| formula | space group | method | result |
|---|---|---|---|
| Ga3PAs2 | P3m1 | DFT (PBE) | volume of the conventional unit cell (6 atoms) 136.4 Å³; volume per atom 22.73 Å³ |
| RbTlC4O4 | Cm | DFT (r2SCAN) | volume of the unit cell (Z = 2) 328.0 Å³ |
| wurtzite AlN | P6_3mc | DFT (PBE) | volume of the conventional unit cell (4 atoms) 42.58 Å³; volume per atom 10.65 Å³ |
| MgPb2SSe2 | Imm2 | SevenNet-l3i5 (machine-learned potential) | unit cell volume (12 atoms) 311.9 Å³ |
| KPSSe2 | Immm | hybrid DFT (HSE06) | volume of the unit cell 612.1 Å³; number of atoms in the cell 20 |
| GaCl2F | Cmc21 | r2SCAN+rVV10 | volume of the unit cell (16 atoms) 426.4 Å³ |
| GaAuPtSi | Pmn2_1 | DFT (r2SCAN) | unit cell volume (Z = 2) 131.4 Å³ |
| CaMgV4O10 | Amm2 | r2SCAN+D3(BJ) | volume of the unit cell (32 atoms) 424.6 Å³; volume per atom 13.27 Å³ |
| Tl4PbU3O12 | Im-3m | DFT (r2SCAN) | unit cell volume 676.8 Å³; number of atoms in the cell 40; volume per atom 16.92 Å³ |
| AlMg2LiSe4 | I-4 | DFT (PBEsol) | unit-cell volume 390.2 Å³; number of formula units Z 2 |
| Bi12MnO20 | C2 | r2SCAN+U | unit cell volume 1064 Å³; number of atoms in the cell 66 |
| K6Na6BiSb3 | Cm | PET-OMat-S (machine-learned potential) | unit-cell volume (Z = 2) 1188 Å³ |